{"formula": "calcium selenide", "sg": "R-3m", "xc": "rev-vdW-DF2", "volume of the conventional unit cell (hexagonal axes, Z = 6) [Å³]": 449.9, "volume per atom [Å³]": 37.50}
{"formula": "RbFeSe₂O₇", "sg": "R-3m", "xc": "r²SCAN+U", "cell volume (hexagonal axes) [Å³]": 1050, "number of atoms in the cell": 66}
{"formula": "Hg2CuTi-type GaFeTi₂", "xc": "GGA-PBEsol", "unit-cell volume (16 atoms) [Å³]": 215.5}
{"formula": "AlCoTi₂", "sg": "R3m", "xc": "MACE-MPA-0 (machine-learned potential)", "remark": "doubtful: it relaxed to a cell whose proportions differ from the given one's by over 8%", "cell volume (hexagonal axes) [Å³]": 180.8, "number of formula units Z": 3, "volume per atom [Å³]": 15.07}